{"compound": "HfO2: monoclinic HfO2 with 1 O and 1 H added, in charge state +1, structure 89bf3c", "method": "DFT (r2SCAN)", "energy from the start [eV]": -0.44}
{"compound": "Si: silicon with 2 P added and 1 Si removed, structure 40f293", "method": "PBEsol", "energy from the start [eV]": -0.40}